Crystal; Space group; Method; Result
TiV2Si6; C222; r2SCAN+SOC; "cell volume 233.3 Å³; number of atoms in the cell 18"
Y6P2SeS3; C2/m; r2SCAN; cell volume (24 atoms) 533.3 Å³
Au2SbTe; P-6m2; HSE06; "cell volume 96.67 Å³; number of atoms in the cell 4"
Zr5SiSb3; P6_3/mcm; r2SCAN; "cell volume 378.0 Å³; number of atoms in the cell 18"
AsCuS2; P3m1; WC; "cell volume (Z = 1) 72.42 Å³; volume per atom 18.11 Å³"
CoSn2; Fm-3m; optB88-vdW; "cell volume 250.7 Å³; number of atoms in the cell 12"
Sr2CuRuO6; R-3; r2SCAN; "cell volume (hexagonal axes, Z = 3) 356.1 Å³; volume per atom 11.87 Å³"
MgHg3S2Te2; Amm2; r2SCANh; "cell volume 474.1 Å³; number of formula units Z 2"